Er2OS2 [#14] was studied in Boltzmann equation in r²SCAN, where its share of the lattice thermal conductivity that is tunnelling between modes in r2SCAN at 300 K equals 6 %, its mean lattice thermal conductivity at 300 K by the Boltzmann equation in r2SCAN equals 3.78 W/(m K), its ratio of the best direction's lattice thermal conductivity to the worst's at 300 K by the Boltzmann equation in r2SCAN equals 1.33, its lattice thermal conductivity in its worst direction at 300 K by the Boltzmann equation in r2SCAN equals 3.23 W/(m K) and its mean width of the phonons, as a share of their frequency, in r2SCAN at 300 K equals 1.6 %. Within DFT-r2SCAN, HfCuTlS3 [#63] is found to have a share of the lattice thermal conductivity that is tunnelling between modes in r2SCAN at 300 K of 12 %, a ratio of the best direction's lattice thermal conductivity to the worst's at 300 K by the Boltzmann equation in r2SCAN of 5.25, a lattice thermal conductivity in its worst direction at 300 K by the Boltzmann equation in r2SCAN of 0.43 W/(m K), a mean width of the phonons, as a share of their frequency, in r2SCAN at 300 K of 5.5 %, a lattice thermal conductivity in its best direction at 300 K by the Boltzmann equation in r2SCAN of 2.28 W/(m K) and a free path beyond which half of the heat is carried at 300 K by the Boltzmann equation in r2SCAN of 6.2 nm.